Compound	Symmetry	Theory	Result
hexagonal YbAgGe	P-62m	LDA	magnetic moment 0.00 μB per formula unit
orthorhombic TiNbO4	Cmmm	r2SCAN	total spin moment 0.82 μB per formula unit